First-principles data

* TcReB4 [Pmmn], compare: mixture: PBE against the same mixture formation energy from competing phases (GGA-PBE) -3 meV atom⁻¹